Computed values

Q: What does PBE give for Ba2SnTiO6 [Amm2]?
A: The cell volume V is 281.0 Å³ and the number of atoms in the cell is 20.

Q: What does PET-OMAD-S (machine-learned potential) give for CaNb2Ir2 [I4/mmm]?
A: The cell volume V (Z = 2) is 202.0 Å³.

Task: estimate the r2SCAN result for CdBe2O3 [P6_1].
Answer: unit cell volume (36 atoms) 347.4 Å³

Q: What does r2SCAN give for Ir2CoPtAl4 [Cmmm]?
A: The cell volume V is 211.6 Å³ and the number of formula units Z is 2.

Task: estimate the MS-B86bl result for Ta2Co [I4/mcm].
Answer: volume of the unit cell (12 atoms) 181.9 Å³

Q: What does EAM (force field) give for Ti2Ag [Fmmm]?
A: The unit cell volume (Z = 4) is 214.9 Å³.

Q: What does r2SCAN give for alpha-Na2B12H12?
A: The unit-cell volume is 511.2 Å³, the number of formula units Z is 2 and the volume per atom is 9.830 Å³.

Task: estimate the r2SCAN+U result for MnFeF6 [P2_1/c].
Answer: unit-cell volume 203.5 Å³, number of formula units Z 2 and volume per atom 12.72 Å³

Task: estimate the HSE06+D3 result for Br [R-3m].
Answer: unit cell volume (hexagonal axes, 6 atoms) 241.1 Å³ and volume per atom 40.18 Å³

Q: What does r2SCAN+rVV10 give for MoTe2 [P-6m2]?
A: The unit cell volume (3 atoms) is 84.84 Å³.

Task: estimate the PBEsol result for W2O3Te3 [Cmm2].
Answer: unit cell volume (16 atoms) 470.9 Å³

Task: estimate the PET-OMat-S (machine-learned potential) result for B2 RhFe [Pm-3m].
Answer: cell volume (2 atoms) 27.07 Å³

Q: What does r2SCAN give for Hf2Ti2CN3 [P4mm]?
A: The unit cell volume (Z = 1) is 87.02 Å³.

Task: estimate the r2SCAN result for Ti5Ta7C8 [R3m].
Answer: cell volume V (hexagonal axes, Z = 3) 738.6 Å³

Q: What does optB86b-vdW give for Heusler Co2FeSi?
A: The unit cell volume (16 atoms) is 174.7 Å³.

Task: estimate the r2SCAN+rVV10 result for NaBaRh [Cmcm].
Answer: unit cell volume 404.3 Å³, number of formula units Z 4 and volume per atom 33.69 Å³

Q: What does PET-OMat-S (machine-learned potential) give for Ba2CoSbO6 [Fm-3m] (remark: not the ground state)?
A: The volume of the unit cell is 548.8 Å³ and the number of formula units Z is 4.

Task: estimate the LDA result for RhAl2 [P4/mmm].
Answer: unit cell volume 48.61 Å³, number of formula units Z 1 and volume per atom 16.20 Å³

Q: What does PBEsol give for S [C2/m]?
A: The unit cell volume (6 atoms) is 101.4 Å³.

Q: What does AM05 give for CeNi2In [Fm-3m]?
A: The volume of the unit cell is 273.1 Å³ and the number of atoms in the cell is 16.

Q: What does PET-OMat-S (machine-learned potential) give for EuAu [Cmcm]?
A: The unit cell volume (Z = 4) is 223.1 Å³.

Q: What does PET-OMAD-S+D3(BJ) (machine-learned potential) give for Sr2Br3I [P-6m2]?
A: The conventional cell volume is 274.4 Å³ and the number of formula units Z is 1.

Q: What does HSE06 give for HfTi5Mo2Ga4 [C2/m]?
A: The volume of the conventional unit cell (24 atoms) is 384.8 Å³ and the volume per atom is 16.03 Å³.

Q: What does r2SCAN give for CoNi12Ga3 [P4/mmm]?
A: The volume of the unit cell (Z = 1) is 175.4 Å³.